Simulation summary

r²SCAN with HSE06 band edges gives N on O's site in Ba3MgSb2O9 (P63/mmc) (site 6h at 0.52 0.04 0.25) a ZPL energy for electron capture by the 0 charge state of 2.69 eV and a ⟨ħω⟩ (e⁻ capture, initial q = 0) of 55 meV.